Simulation summary

We ran r2SCAN+rVV10 on beta-CsBiS2 and found that its mass per unit volume is 5.07 g/cc and its atomization energy per atom is 3.27 eV/atom.
When PtAl5 (P4/mmm) is calculated with DFT (PBEsol) (remark: without LO-TO splitting), the highest phonon wavenumber at q = 0 (without LO–TO splitting) is 317 cm⁻¹.
When ZnTe (-3.6% biaxial strain in the (001) plane) is calculated with hybrid DFT (HSE06), the theoretical E_gap is 2.28 eV. As measured, unstrained ZnTe (F-43m) has a band gap of 2.3 eV (300 K).
When EuMgAs2 (P6_3/mmc) is calculated with DFT (r2SCAN), the maximum local moment m_max is 6.71 μB, the magnetization is 0.00 T, the spin polarization ratio at the Fermi energy (absolute value) is 0.0 % and the energy advantage of parallel spin alignment over the best alternative arrangement is -12 meV per magnetic atom.